First-principles data

4H-carborundum, zinc at the carbon position, Wyckoff position 2b at (1/3, 2/3, 0.44) by r2SCAN with HSE06 band edges (remark: further charges may be stable) -> E$_{ZPL}$ (hole capture, initial charge 0) 1.73 eV, Franck-Condon shift d$_{FC}$ for capture of a hole by a center of charge 0 0.34 eV, average phonon energy ⟨ħω⟩ for hole trapping at a defect of charge 0 79 meV, lower-bound Huang-Rhys factor for capture of a hole by the defect with charge 0 4.3, classical energy barrier for hole capture by multiphonon emission at charge 0 1.39 eV, photoluminescence peak energy for radiative recombination of a valence-band hole with the defect in charge state 0 1.39 eV
C$_{20}$H$_{14}$O$_{2}$ (space group P$\bar{1}$, #2), sulfur at the oxygen position by r2SCAN+rVV10 with HSE06 band edges -> zero-phonon energy for electron capture at a centre of charge +1 3.18 eV, lattice relaxation energy for electron capture by the +1 charge state 0.14 eV, luminescence peak if a centre of charge +1 captures an electron radiatively 3.04 eV, emission FWHM at 300 K for electron capture in charge state +1 0.20 eV
α-trisilicon tetranitride (space group P31c, #159), arsenic at the silicon position, 6c (0.08, 0.51, 0) by r2SCAN with HSE06 band edges (remark: further charges may be stable) -> zero-phonon energy for electron capture at a centre of charge 0 3.16 eV, lattice relaxation energy for electron capture by the 0 charge state 2.04 eV, average phonon energy ⟨ħω⟩ for electron trapping at a defect of charge 0 62 meV, classical energy barrier to non-radiative electron capture by the defect in charge state 0 0.16 eV, luminescence peak if a centre of charge 0 captures an electron radiatively 1.13 eV, emission FWHM at 300 K for electron capture in charge state 0 0.92 eV
C$_{28}$H$_{16}$Cu$_{2}$FeN$_{12}$ (space group P$\bar{1}$, #2), sulfur at the nitrogen position, 2i position, fractional coordinates 0.2, 0.79, 0.02 by r2SCAN+rVV10 with HSE06 band edges -> zero-phonon energy for electron capture at a centre of charge +1 1.76 eV, lattice relaxation energy for electron capture by the +1 charge state 0.26 eV, average phonon energy ⟨ħω⟩ for electron trapping at a defect of charge +1 44 meV, classical energy barrier to non-radiative electron capture by the defect in charge state +1 2.16 eV, luminescence peak if a centre of charge +1 captures an electron radiatively 1.50 eV, emission FWHM at 300 K for electron capture in charge state +1 0.30 eV
ZnIn$_{2}$TeSe$_{3}$ (space group P1, #1), nickel at the zinc position by r2SCAN+rVV10 with HSE06 band edges -> E$_{ZPL}$ (hole capture, initial charge -1) 1.30 eV, Franck-Condon shift d$_{FC}$ for capture of a hole by a center of charge -1 0.19 eV, average phonon energy ⟨ħω⟩ for hole trapping at a defect of charge -1 18 meV, lower-bound Huang-Rhys factor for capture of a hole by the defect with charge -1 10.6, classical energy barrier for hole capture by multiphonon emission at charge -1 1.65 eV, photoluminescence peak energy for radiative recombination of a valence-band hole with the defect in charge state -1 1.11 eV
beta-AgVO3 (space group Cm), C on O's site, site 2a at 0.43 0 0.85 by r2SCAN with HSE06 band edges -> zero-phonon energy for electron capture at a centre of charge +2 1.46 eV, lattice relaxation energy for electron capture by the +2 charge state 0.43 eV, average phonon energy ⟨ħω⟩ for electron trapping at a defect of charge +2 61 meV, lower-bound Huang-Rhys factor for capture of an electron by the defect with charge +2 7.1, classical energy barrier to non-radiative electron capture by the defect in charge state +2 0.60 eV, luminescence peak if a centre of charge +2 captures an electron radiatively 1.02 eV
BaSn(PO$_{4}$)$_{2}$ (space group C2/m, #12), hydrogen interstitial defect by r2SCAN with HSE06 band edges -> E$_{ZPL}$ (hole capture, initial charge -1) 4.20 eV, Franck-Condon shift d$_{FC}$ for capture of a hole by a center of charge -1 1.60 eV, average phonon energy ⟨ħω⟩ for hole trapping at a defect of charge -1 65 meV, lower-bound Huang-Rhys factor for capture of a hole by the defect with charge -1 24.6, classical energy barrier for hole capture by multiphonon emission at charge -1 1.06 eV, photoluminescence peak energy for radiative recombination of a valence-band hole with the defect in charge state -1 2.60 eV
GaVO$_{4}$ (gallium orthovanadate) (space group C2/m, #12), molybdenum at the vanadium position by r2SCAN with HSE06 band edges (remark: further charges may be stable) -> E$_{ZPL}$ (hole capture, initial charge 0) 2.92 eV
LiTa3O8 (space group C2/c), Ti on Ta's site, site 8f at 0.24 0.09 0.75 by r2SCAN with HSE06 band edges -> zero-phonon energy for electron capture at a centre of charge 0 3.93 eV, lattice relaxation energy for electron capture by the 0 charge state 1.31 eV, average phonon energy ⟨ħω⟩ for electron trapping at a defect of charge 0 61 meV, lower-bound Huang-Rhys factor for capture of an electron by the defect with charge 0 21.6, classical energy barrier to non-radiative electron capture by the defect in charge state 0 1.31 eV, luminescence peak if a centre of charge 0 captures an electron radiatively 2.62 eV
coesite (silicon dioxide), aluminum at the silicon position, Wyckoff position 8f (0.22, 0.41, 0.46) by r2SCAN with HSE06 band edges (remark: further charges may be stable) -> zero-phonon energy for electron capture at a centre of charge 0 5.37 eV, lattice relaxation energy for electron capture by the 0 charge state 1.50 eV, average phonon energy ⟨ħω⟩ for electron trapping at a defect of charge 0 87 meV, lower-bound Huang-Rhys factor for capture of an electron by the defect with charge 0 17.3, classical energy barrier to non-radiative electron capture by the defect in charge state 0 2.48 eV, luminescence peak if a centre of charge 0 captures an electron radiatively 3.86 eV
silver titanium oxide (Ag$_{2}$Ti$_{4}$O$_{9}$) (space group C2/m, #12), chlorine at the oxygen position, 4i position, fractional coordinates 0.48, 0, 0.14 by r2SCAN with HSE06 band edges -> E$_{ZPL}$ (hole capture, initial charge 0) 2.36 eV, Franck-Condon shift d$_{FC}$ for capture of a hole by a center of charge 0 0.55 eV, average phonon energy ⟨ħω⟩ for hole trapping at a defect of charge 0 82 meV, lower-bound Huang-Rhys factor for capture of a hole by the defect with charge 0 6.7, classical energy barrier for hole capture by multiphonon emission at charge 0 1.49 eV, photoluminescence peak energy for radiative recombination of a valence-band hole with the defect in charge state 0 1.81 eV
RbBSe$_{3}$ (space group P2$_{1}$/c, #14), fluorine at the selenium position, 4e (0.04, 0.69, 0.86) by r2SCAN+rVV10 with HSE06 band edges -> zero-phonon energy for electron capture at a centre of charge 0 1.58 eV, lattice relaxation energy for electron capture by the 0 charge state 0.79 eV, average phonon energy ⟨ħω⟩ for electron trapping at a defect of charge 0 31 meV, lower-bound Huang-Rhys factor for capture of an electron by the defect with charge 0 25.3, classical energy barrier to non-radiative electron capture by the defect in charge state 0 0.19 eV, luminescence peak if a centre of charge 0 captures an electron radiatively 0.78 eV